Simulation summary

Within r2SCAN, HgBeSe₂ (I4̄2d, #122) is found to have an optical permittivity ε_opt of 7.88, an ionic dielectric constant of 7.59, a refraction index of 2.81, a Δn of 0.174, an electronic zero-frequency reflectivity R(0) of 0.225 and an α_el of 14.9 Å³ per formula unit.
AuSbTe (C2/c, #15) was studied in r2SCAN+rVV10, where its density of states effective mass for electrons equals 0.96 m₀, its CB effective density of states at 300 K equals 2.4e+19 cm^-3, its energy separation between the two lowest conduction bands equals 0.36 eV, its effective mass (holes) equals 0.24 m₀, its hole DOS effective mass equals 0.74 m₀ and its effective density of states in the valence band at 300 K equals 1.6e+19 cm^-3.
NdHoGeCl2 (P3m1) was studied in r2SCAN+rVV10 shifted to the HSE06 gap (remark: 4f levels left out), where its calculated energy difference ΔE (absorption onset minus band gap) equals 0.46 eV, its direct optical absorption onset E_onset at 10 μm⁻¹ equals 0.92 eV, its direct-transition absorption coefficient α(589 nm) equals 34 per μm and its ideal solar cell efficiency for a 0.5 μm thick absorber with direct absorption only equals 7.0 %.
Within r2SCAN+rVV10, 2H-LaBr₂ (P6₃/mmc, #194) is found to have an E_exf of 12.6 meV/Å^2.
Within HSE06 with spin–orbit coupling, Cd4TeSe3 (Pmm2) is found to have a Seebeck coefficient at zero doping and T = 600 K of -667 μV K⁻¹ and a Seebeck coefficient at zero doping and T = 900 K of -457 μV K⁻¹.
Within vdW-DF-cx, SnCd₃Se₂Te₂ (R3m, #160) is found to have an electronic density of states near the Fermi level (within about 0.2 eV) of 0.161 states/eV per atom.
Ba₂Rh₂Ga (R3̄m, #166) was studied in r2SCAN+rVV10, where its average Bader charge of Ba equals 0.81 e, its average Bader charge of Rh equals -0.86 e and its average Bader charge of Ga equals 0.10 e.
SrScHf₂N₄ (R3̄m, #166) was studied in r2SCAN, where its formation energy equals -1.86 eV/atom.
Within r2SCAN, KLi₂Ga₂Ge₂ (R3̄m, #166) is found to have a highest-frequency Ge NQR line of 3.28 MHz.
BiCoIrO₆ (P4₂nm, #102) (600 K) was studied in r2SCAN+U, where its 100 × F_cubic/F_harmonic at classical thermal displacements equals 20, its four-phonon percentage of the total scattering rate of heat-carrying phonons equals 9 and its coherence contribution to lattice thermal conductivity in percent equals 7.
Within r2SCAN+rVV10, bcc Na(100) on a cubic CaO(100) substrate (remark: this method failed a lab check: work of separation) is found to have a work of separation of 0.310 J/m2.
Within rVV10, MoV2S6 (R-3) is found to have a mean atomic volume of 17.8 Å^3/atom.
Within r2SCAN+rVV10, a-Si₀.₅₆Ca₀.₄₄O₁.₅₆ (remark: a learned potential made the glass; this method failed its lab check; its conductivities tend to be low) is found to have a thermal conductivity at 600 K from Allen-Feldman theory of 0.896 W/m·K.
Sc₃InN₄ (Pm3̄m, #221) (under 6 GPa pressure) was studied in r2SCAN, where its lowest q = 0 optical phonon frequency ν_opt (minus sign if imaginary) equals 169.7 1/cm, its average lattice thermal conductivity at 300 K equals 26.04 W/m·K and its Tr(κ_L)/3 at 300 K with zero isotopic mass variance equals 26.07 W/m·K.
Within r2SCAN, Lu₂BiSbO₆ (R3, #146) (under biaxial strain of +0.5% in the (0001) plane) (remark: doubtful) is found to have a calculated band gap E_g of 3.64 eV.
Cl_{S} in BiGa₂S₄ (P4/nnc, #126) was studied in HSE06, where its (+/−) CTL above the VBM equals 2.31 eV and its (+/−) CTL below the CBM equals 0.99 eV.
N_{S} in wurtz-kesterite Cu₂ZnSiS₄ (2a (0.16, 0.17, 0.5)) was studied in r2SCAN with HSE06 band edges (remark: further charges may be stable), where its (0/−) CTL above the VBM equals 0.72 eV and its (0/−) CTL below the CBM equals 2.34 eV.
Within r2SCAN, the (Si_{Y}–Vac_{O}) defect complex in cubic Y₂O₃ (Ia3̄, #206) is found to have a metastable (+/0) CTL above the VBM of 3.85 eV, a metastable (0/−) CTL above the VBM of 3.74 eV, a metastable (−/2−) CTL above the VBM of 4.47 eV and a metastable (2−/3−) CTL above the VBM of 4.26 eV.
Within HSE06 with spin–orbit coupling, n-type carriers in CuGePS (R3m, #160) is found to have a thermoelectric power at 300 K and a carrier density of 1e+18 cm⁻³ of -467 μV K⁻¹, a thermoelectric power at 300 K and a carrier density of 1e+19 cm⁻³ of -274 μV K⁻¹, a thermoelectric power at 300 K and a carrier density of 1e+20 cm⁻³ of -110 μV K⁻¹ and a thermoelectric power at 300 K and a carrier density of 1e+21 cm⁻³ of -34 μV K⁻¹.
Within r2SCAN+rVV10, C₂₀H₆F₈N₆O₆ (P1̄, #2) is found to have an elastic stiffness C45 of -1.5 GPa, an elastic stiffness C46 of -1.6 GPa and an elastic stiffness C56 of 0.6 GPa.
Within r2SCAN, TlMnSeF₂ (P4/mmm, #123) is found to have a mean atomic volume of 18.5 Å^3/atom.
Ti₄GaSnC₂ (P6̄m2, #187) was studied in r2SCAN (remark: metallic, and in good metals electrons carry most of the heat), where its bulk modulus divided by modulus of rigidity equals 1.33, its longitudinal speed of sound equals 7.12 km s⁻¹, its transverse elastic wave velocity v_t equals 4.36 km s⁻¹, its Debye sound velocity v_D equals 4.82 km s⁻¹, its characteristic Debye temperature Θ equals 592 K and its minimal lattice thermal conductivity (k_min) equals 1.5 W/m·K.
SrAu₂O₄ (I4₁/a, #88) was studied in the study of doping limits (r2SCAN, against HSE06's band edges), where its n-type Fermi-level pinning position below the conduction band edge equals -0.16 eV and its VBM-referenced Fermi energy at the hole-doping limit equals -0.88 eV.
Within GLLB-SC, Ta₂O₅ (P1̄, #2) (in the unit cell of V₂O₅) is found to have an effective mass of electrons of 1.24 m₀.
The (110) surface of A15 Zr3Au (Pm-3n) (ending in Zr over Zr and Zr) was studied in r2SCAN, where its vacuum work function equals 3.29 eV.
Within r2SCAN+rVV10, I₂Cl (C2, #5) is found to have an energy separation ΔE to the next valence band of 0.00 eV.
La2Au6Ge3 (P-62m) was studied in r2SCAN (remark: metallic, and in good metals electrons carry most of the heat), where its bulk modulus divided by modulus of rigidity equals 5.83, its longitudinal speed of sound equals 3.13 km s⁻¹, its transverse elastic wave velocity v_t equals 1.17 km s⁻¹, its Debye sound velocity v_D equals 1.33 km s⁻¹, its characteristic Debye temperature Θ equals 142 K and its minimal lattice thermal conductivity (k_min) equals 0.39 W/m·K.
Within r2SCAN+rVV10 with HSE06 band edges, Vac_{P} in In₄As₃P (P4̄3m, #215) (at the defect's most favorable μ limit) (remark: further charges may be stable) is found to have a formation energy with the Fermi level at midgap of 1.83 eV.
AgSbP₂S₆ (P1̄, #2) was studied in r2SCAN+rVV10, where its E_exf (unrelaxed layer) equals 19.7 meV/Å^2, its d_interlayer (bulk) equals 5.97 Å and its closest interlayer contact distance equals 3.39 Å.
Within r2SCAN+rVV10, Ta₂PtTe₆ (C2/m, #12) is found to have a Bader volume averaged over Pt sites of 20.1 Å3, a Bader volume averaged over Ta sites of 15.9 Å3 and a Bader volume averaged over Te sites of 32.4 Å3.
Y₂Co₂Al (Cmmm, #65) was studied in r2SCAN, where its average Bader charge of Y equals 1.55 e, its average Bader charge of Co equals -1.13 e and its average Bader charge of Al equals -0.83 e.
Within BEEF-vdW, Rb₂CdF₂I₂ (I4/mmm, #139) is found to have an effective mass of electrons of 0.45 m₀.